First-principles data

Formula  Space group  Theory  Elastic stiffness C11 [GPa]  Elastic stiffness C12 [GPa]  Elastic stiffness C13 [GPa]  Elastic stiffness C33 [GPa]  Elastic stiffness C44 [GPa]  Elastic stiffness C15 [GPa]
PtSrGeO<sub>6</sub>  P-31c, #163  DFT (r2SCAN)  228  111  64.7  125  43.6  18.4